orthorhombic FeRhIr2 (Pmm2, orthorhombic) was studied in r²SCAN, where its net moment equals 0.00 μB/formula unit.
Within r2SCAN+rVV10, orthorhombic HfSn2SeS3 (Pnma, orthorhombic) is found to have a net moment of 0.00 μB/formula unit.
Ag4MnNiGe2S8 (Amm2) was studied in GGA-PBEsol (remark: another spin order may be lower), where its net moment equals 5.62 μB/formula unit.
Within r2SCAN+U, rhombohedral BaNi4O8 (R-3m, rhombohedral) is found to have a net moment of 0.00 μB/formula unit.
orthorhombic Sr2FeSnO5 (Ima2, orthorhombic) was studied in r2SCAN+U, where its net moment equals 0.00 μB/formula unit.
orthorhombic Hf5ZrCo6 (Immm, orthorhombic) was studied in r²SCAN, where its net moment equals 5.85 μB/formula unit.
tetragonal ZnGa2Te4 (I-42m, tetragonal) was studied in r²SCAN, where its net moment equals 0.00 μB/formula unit.
Within r2SCAN+U, orthorhombic Sr7AgCu24O32 (Cmmm, orthorhombic) is found to have a net moment of 0.00 μB/formula unit.
YMg6Ti (P4/mmm) was studied in r²SCAN, where its net moment equals 0.00 μB/formula unit.
cubic Ba4As3 (I-43d, cubic) was studied in r2SCAN+rVV10, where its net moment equals 0.34 μB/formula unit.
triclinic NaLiTi2H2F12 (P1, triclinic) was studied in r²SCAN, where its net moment equals 0.00 μB/formula unit.
Ca2Yb2Sb2Te (P212121) was studied in r2SCAN+rVV10, where its net moment equals 0.00 μB/formula unit.
alpha-NiS (P63/mmc) was studied in B3LYP (remark: in its own antiferromagnetic order), where its net moment equals 0.00 μB/formula unit.
Within LAK, cubic HfMnAuRh (F-43m, cubic) (remark: another spin order may be lower) is found to have a net moment of 4.67 μB/formula unit.
Within r²SCAN, tetragonal MnCuIn2 (P4/mmm, tetragonal) (remark: another spin order may be lower) is found to have a net moment of 3.48 μB/formula unit.
orthorhombic BeGeN2 (Pna21, orthorhombic) was studied in HSE, where its net moment equals 0.00 μB/formula unit.
TlPb2Br5 (I4/mcm) was studied in GGA-PBE, where its net moment equals 0.00 μB/formula unit.
Within GGA-PBE, tetragonal Ti7Cu3Al4 (P4mm, tetragonal) is found to have a net moment of 0.27 μB/formula unit.
Within r²SCAN, CuSi2N3 (Cmc21) is found to have a net moment of 0.00 μB/formula unit.
Within r2SCAN+rVV10, cubic Cd3ZnTe4 (P-43m, cubic) is found to have a net moment of 0.00 μB/formula unit.
orthorhombic CdTiO3 (Pna21, orthorhombic) was studied in r2SCAN+rVV10, where its net moment equals 0.00 μB/formula unit.
Within GGA-PBE, cubic Fe4Al13Si4 (F-43m, cubic) is found to have a net moment of 0.00 μB/formula unit.
tetragonal TiCo4Ga5 (P4/mmm, tetragonal) was studied in r²SCAN, where its net moment equals 0.00 μB/formula unit.
Within HSE, rhombohedral GdYPt2Sb2 (R3m, rhombohedral) (remark: another spin order may be lower) is found to have a net moment of 7.00 μB/formula unit.
Within r²SCAN, Ni2VPb (Cmmm) is found to have a net moment of 0.00 μB/formula unit.
orthorhombic La2Mn2Rh3B4 (Fmmm, orthorhombic) was studied in BEEF-vdW (remark: another spin order may be lower), where its net moment equals 3.04 μB/formula unit.
Within r2SCAN+rVV10, cubic Bi12NbO20 (I23, cubic) is found to have a net moment of 0.00 μB/formula unit.
Ce3Pu2O9 (I-4m2) was studied in r2SCAN+U, where its net moment equals 10.00 μB/formula unit.
hexagonal RaTiO3 (P63/mmc, hexagonal) was studied in r²SCAN, where its net moment equals 0.00 μB/formula unit.
Within r²SCAN, rhombohedral Gd4C2H2Se (R3m, rhombohedral) (remark: the magnetic order is undecided) is found to have a net moment of 14.00 μB/formula unit.
Within GGA-PBE, tetragonal Gd2Pd2Pb (P4/mbm, tetragonal) is found to have a net moment of 0.00 μB/formula unit.
Within r2SCAN+rVV10, monoclinic Cs3Na2Au3S4 (P2/m, monoclinic) is found to have a net moment of 0.00 μB/formula unit.